At the SCAN+rVV10 level, HgI₂Cl (space group P1, triclinic) shows a unit-cell volume of 289.6 Å³ and a number of formula units Z of 2.
According to r2SCAN+U, SrCoSeO₆ (space group C2, monoclinic) has a unit-cell volume (18 atoms) of 221.8 Å³.
According to r2SCAN+rVV10, HfZr₂Sc₃CoBi₂ (space group Amm2, orthorhombic) has a unit-cell volume (Z = 2) of 391.4 Å³ and a volume per atom of 21.74 Å³.
According to vdW-DF3-opt2, Mo₃C₂ (space group R-3c, rhombohedral) has a unit-cell volume (hexagonal axes) of 350.2 Å³, a number of formula units Z of 6 and a volume per atom of 11.67 Å³.
At the PET-OMat-S (machine-learned potential) level, V₂CrGaO₆ (space group R3, rhombohedral) shows a unit-cell volume (hexagonal axes) of 315.0 Å³ and a number of atoms in the cell of 30.
According to r2SCAN+rVV10, CdAl₂SiP₄ (space group I-4, tetragonal) has a unit-cell volume (16 atoms) of 330.7 Å³.
According to r2SCAN, NaGa₄Al₇O₁₆ (space group P6₃/mmc, hexagonal) has a unit-cell volume (Z = 2) of 589.7 Å³ and a volume per atom of 10.53 Å³.
According to PBEsol, Lu3Zr2N4 (space group P-3m1) has a unit-cell volume of 125.7 Å³ and a number of formula units Z of 1.
According to PET-OMAD-S (machine-learned potential), NaGaO2 (space group Pna21) has a unit-cell volume of 212.4 Å³ and a number of formula units Z of 4.
At the PBE level, PZT 50/50 (Pb₂ZrTiO₆) (space group I4/m, tetragonal) shows a unit-cell volume of 268.9 Å³ and a number of atoms in the cell of 20.
According to vdW-DF-C09, bismuth sulfochloride (BiSCl) (space group P2₁/m, monoclinic) has a unit-cell volume (Z = 2) of 164.9 Å³.
According to rev-vdW-DF2, HfTiSe2Te2 (space group P3m1) has a unit-cell volume of 159.2 Å³, a number of atoms in the cell of 6 and a volume per atom of 26.54 Å³.